Simulation summary

Ga₃Zn₄Ba₂Ge (P-4m2, no. 115) / DFT-r2SCAN / wavelength (dip in reflectance) 480 nm / reflectance (dip in reflectance) 51 %
SrCu2As2 (I4/mmm) / DFT-r2SCAN / wavelength (dip in reflectance) 400 nm / reflectance (dip in reflectance) 32 %
SrCaMgZn (P4mm) / DFT-r2SCAN / wavelength (dip in reflectance) 610 nm / reflectance (dip in reflectance) 56 %
ZnZr₃N (Pm-3m, no. 221) / DFT-r2SCAN / wavelength (dip in reflectance) 700 nm / reflectance (dip in reflectance) 48 %